First-principles data

[DFT (r2SCAN)] lanthanum oxytelluride (P3̄m1, #164): theoretical density = 6.41 g/cm³, E_coh = 6.35 eV/atom